Task: estimate the GGA-PBE result for orthorhombic In2Sc2YN5 [Imm2].
Answer: volume of the conventional unit cell (Z = 2) 256.4 Å³

Q: What does GGA-PBEsol give for monoclinic Mg2Pt4Y3Ca [C2]?
A: The volume of the conventional unit cell (Z = 2) is 421.8 Å³ and the volume per atom is 21.09 Å³.